DFT results

Formula; Space group; System; Method; Remark; Result
barium yttrium telluride BaY2Te4; Pnma; H at an interstitial site (H_i); DD-RSH-CAM; -; "transition level above valence band (+1/-1) 0.86 eV; transition level below conduction band (+1/-1) 0.73 eV"
HfZrO4; Pc; W on Hf's site, an ordered alloy; PBE0; some electrons of W_Hf(-3) may be the host's own; transition level above valence band (-1/-3) 5.42 eV
B-tantala; -; Er substitutional on Ta (ErTa); DFT-HSE06; "further charges may be stable; 4f levels left out"; "transition level above valence band (0/-1) 1.10 eV; transition level below conduction band (0/-1) 3.60 eV; transition level above valence band (-1/-2) 1.13 eV; transition level below conduction band (-1/-2) 3.57 eV"
CdGeO5Pt; C2/c; O vacancy defect (VO), site (0.11, 0.21, 0.62), multiplicity 8, Wyckoff letter f; r2SCAN with HSE06 band edges; further charges may be stable; "transition level above valence band (0/-1) 1.61 eV; transition level below conduction band (0/-1) 0.76 eV; transition level above valence band (-1/-2) 2.23 eV; transition level below conduction band (-1/-2) 0.14 eV"
BaCaMgPSb; Cmc21; Mg vacancy defect (VMg); r2SCAN+rVV10 with HSE06 band edges; further charges may be stable; "transition level above valence band (+3/+2) 0.08 eV; transition level below conduction band (+3/+2) 1.22 eV; transition level above valence band (+2/-2) 0.16 eV; transition level below conduction band (+2/-2) 1.14 eV"
B2Ba2CaO6; C2/m; Li substitutional on Ca (LiCa); DD-RSH-CAM; further charges may be stable; "transition level above valence band (0/-1) 2.20 eV; transition level below conduction band (0/-1) 5.62 eV"